DFT results

V2Fe3Al [P4/mmm] by v2-sregTM (remark: other calculations of this phase find no net moment) → net moment 0.98 μB per formula unit
Al2 O4 Sr1 [I422] by DFT-r2SCAN → total spin moment 0.00 μB/formula unit
Au1 Ni4 Yb1 [F-43m] by DFT-r2SCAN (remark: the magnetic order is undecided) → total magnetic moment per formula unit 2.26 μB
Cr1 Fe1 Si1 V1 [F-43m] by DFT-r2SCAN (remark: doubtful) → total spin moment 1.0 μB per formula unit